Q: What does DFT (r2SCAN) give for ScPd4Ga in C2/m?
A: The energy above the ground-state hull is 78 meV atom⁻¹, the cohesive energy per atom is 4.61 eV atom⁻¹, the density of states at the Fermi level is 0.34 per eV per atom, the bare linear specific-heat coefficient γ_b is 4.74 mJ/(mol K²) and the D_calc is 9.65 g/cm³.

Task: estimate the DFT (r2SCAN) result for Cr₄ZnAgSe₈ in F4̄3m.
Answer: energy above the ground-state hull 6 meV atom⁻¹, cohesive energy per atom 3.51 eV atom⁻¹, density of states at the Fermi level 0.37 per eV per atom, bare linear specific-heat coefficient γ_b 12.2 mJ/(mol K²) and D_calc 5.64 g/cm³

Task: estimate the DFT (r2SCAN) result for NaNO₂ in Imm2.
Answer: vibrational entropy at 50 K 8.0 J/(mol K), vibrational entropy at 100 K 30.8 J/(mol K), vibrational entropy at 200 K 71.2 J/(mol K), vibrational entropy at 298 K 99.2 J/(mol K), vibrational entropy at 600 K 155.6 J/(mol K) and vibrational entropy at 1000 K 202.4 J/(mol K)
Measurements on it find a standard entropy of 103.8 J/(mol K) (298 K).

Task: estimate the harmonic phonons (r2SCAN+U, with PBEsol+U's Born charges) result for Fe2Al2As2O9 in Pbam.
Answer: upper limit over lower limit of the lowest-frequency gap in the r2SCAN+U phonon spectrum (set to 1 without a gap) 1.05, vibrational zero-point energy at the r2SCAN+U level 75.7 meV atom⁻¹, vibrational entropy at 298 K (r2SCAN+U) 248 J/(mol K) and harmonic isochoric heat capacity at 298 K from r2SCAN with a Hubbard U correction 268 J/(mol K)

Task: estimate the r2SCAN+U result for Am₂PuO₆ in P3̄m1.
Answer: energy above the ground-state hull 7 meV atom⁻¹, density of states at the Fermi level 0.58 per eV per atom, bare linear specific-heat coefficient γ_b 12.33 mJ/(mol K²), D_calc 11.67 g/cm³ and DOS(E_F) (with SOC) 0.69 per eV per atom

Task: estimate the r2SCAN+rVV10 result for Sc2TeSe2 in Immm.
Answer: vibrational entropy at 50 K 24.0 J/(mol K), vibrational entropy at 100 K 67.5 J/(mol K), vibrational entropy at 200 K 136.5 J/(mol K), vibrational entropy at 298 K 182.0 J/(mol K), vibrational entropy at 600 K 267.0 J/(mol K) and vibrational entropy at 1000 K 330.0 J/(mol K)

Task: estimate the PBEsol+DMFT result for CoW₂Ti in Imm2.
Answer: γ_el 20.880 mJ/(mol K²)

Task: estimate the DFT (r2SCAN) result for TiMnAgS₄ in Imma.
Answer: energy above the ground-state hull 3 meV atom⁻¹, cohesive energy per atom 4.22 eV atom⁻¹, density of states at the Fermi level 0.23 per eV per atom, bare linear specific-heat coefficient γ_b 3.71 mJ/(mol K²) and D_calc 4.13 g/cm³

Task: estimate the r2SCAN, harmonic result for AlAsO₄ in Cmmm.
Answer: r2SCAN first phonon gap ω_top/ω_bottom (no gap = 1) 1, r2SCAN ZPE 91.0 meV atom⁻¹ and r2SCAN vibrational entropy at 298 K 69.6 J/(mol K)

Task: estimate the DFT (r2SCAN) result for Pd₉Hf₂Sb in P4/mmm.
Answer: energy above the ground-state hull 18 meV atom⁻¹, cohesive energy per atom 5.06 eV atom⁻¹, density of states at the Fermi level 0.28 per eV per atom, bare linear specific-heat coefficient γ_b 7.8 mJ/(mol K²), D_calc 12.47 g/cm³ and energy of formation including the spin-orbit interaction -0.710 eV atom⁻¹

Task: estimate the DFT (r2SCAN) result for Y12Ni6P in Im-3.
Answer: energy above the ground-state hull 82 meV atom⁻¹, cohesive energy per atom 4.61 eV atom⁻¹, density of states at the Fermi level 1.00 per eV per atom, bare linear specific-heat coefficient γ_b 44.8 mJ/(mol K²) and D_calc 5.37 g/cm³

Q: What does r2SCAN, harmonic give for PdNi₃Ge₄ in P2₁/m?
A: The r2SCAN first phonon gap ω_top/ω_bottom (no gap = 1) is 1, the r2SCAN ZPE is 32.2 meV atom⁻¹ and the r2SCAN vibrational entropy at 298 K is 255.2 J/(mol K).